DFT results

DFT (r2SCAN) run on AgCuSn2 [P4/mmm] (remark: without LO-TO splitting) finished: highest-frequency Γ mode without LO–TO splitting = 117 cm^-1
r2SCAN+D4 run on Mg3ZnS3Se [No. 160], +1.5% biaxial strain in the (11-20) plane finished: E_strain = 3.388 meV/atom, mean in-plane normal stress in the tension-positive convention = 1.609 GPa
DFT (r2SCAN) run on Ga6N5As [No. 8], O_i^0 center, 24-atom cell finished: max. displacement of host atoms = 0.588 Å
r2SCAN+rVV10 run on CaCdO2H2Cl2 [No. 156] finished: shear modulus G = 20.3 GPa, modulus of elasticity in tension = 53.8 GPa, Poisson's ratio ν = 0.32, ρ = 3.54 g cm⁻³, bulk modulus (K) = 48.3 GPa, universal anisotropy factor A_U = 0.35
DFT (r2SCAN) run on strontium gallium oxide (Sr3Ga2O6) [No. 205], no spin finished: average volume per atom = 16 Å^3/atom
DFT (r2SCAN) run on Sc2ZrRu3 intermetallic [No. 164] (remark: metallic, and in good metals electrons carry most of the heat) finished: Pugh's ratio B/G = 2.27, P-wave velocity V_P = 5.74 km s⁻¹, shear wave velocity = 3.03 km s⁻¹, mean acoustic wave velocity = 3.38 km s⁻¹, T_D = 395 K, κ_ph,min = 1.0 W m-1 K-1
DFT (PBEsol) run on lanthanum platinum antimonide (LaPtSb) [No. 186] finished: elastic constant C33 = 94.04 GPa, elastic constant C44 = 45.09 GPa, ν_VRH = 0.325, aggregate compressional wave velocity V_P = 3.757 km s⁻¹, transverse elastic wave velocity in the polycrystal = 1.914 km s⁻¹, elastic Debye temperature θ_D = 219.9 K
r2SCAN+rVV10 run on monoclinic BiVO4 (110) grown on fergusonite GdNbO4 (110), coincidence cell 2 finished: work of separation W_sep = 2.15 J/m2, closest atomic contact across the interface = 2.33 Å, interface dipole (ID) = 1.28 eV
r2SCAN+rVV10 with HSE06 band edges run on trigonal Ge2Sb2Te5 (0001)/rhombohedral Sb2Te3 (0001) heterointerface, coincidence cell 2 finished: VBM of Ge2Sb2Te5 relative to Sb2Te3 = 0.104 eV, CBM of Ge2Sb2Te5 relative to Sb2Te3 = 0.225 eV
r2SCAN+rVV10 run on GaCuCOCl4 [No. 2] finished: magnitude of the Ga quadrupole coupling constant = 17.7 MHz, highest NQR transition frequency for Ga = 8.93 MHz, main component V_zz of the EFG tensor at C = -7.56 ×10²¹ V/m², EFG asymmetry parameter η at the C site = 0.00, main component V_zz of the EFG tensor at O = -4.28 ×10²¹ V/m², EFG asymmetry parameter η at the O site = 0.10
DFT (r2SCAN) run on Pt6AgZn [P4/mmm] finished: n(Pt 5d) per atom summed over filled states = 9.0, centroid of the occupied Pt 5d PDOS (E_F = 0) = -3.23 eV, n(Ag 4d) per atom summed over filled states = 9.8, centroid of the occupied Ag 4d PDOS (E_F = 0) = -4.56 eV, n(Zn 3d) per atom summed over filled states = 10, centroid of the occupied Zn 3d PDOS (E_F = 0) = -7.25 eV
r2SCAN with HSE06 band edges run on AgSrAsO4 [No. 63], Cd_Ag center, in equilibrium with the phases into which the crystal would decompose finished: formation energy at the VBM for charge state +1 = -0.72 eV, formation energy at the VBM for charge state -1 = 5.25 eV
DFT (r2SCAN) run on VPt9Sn2 intermetallic [No. 123] finished: magnetization M = 0.1 Bohr magnetons per atom
HSE06 with spin-orbit coupling where it matters, averaged at 300 K, over all directions run on Ag2Cs5PO4 [No. 111], carriers: holes finished: average hole effective mass (HSE06) = 0.81 m_e
hybrid DFT (HSE06) run on PbGe4SiN8 [I-4], +1.6% uniaxial strain along [001] finished: average volume per atom = 12 Å^3/atom
r2SCAN with spin–orbit coupling run on rubidium sodium holmium fluoride (Rb2NaHoF6) [No. 87], n-type conduction finished: S (300 K, doping 1e+18 cm⁻³) = -406 μV K⁻¹, S (300 K, doping 1e+19 cm⁻³) = -215 μV K⁻¹, S (300 K, doping 1e+20 cm⁻³) = -69 μV K⁻¹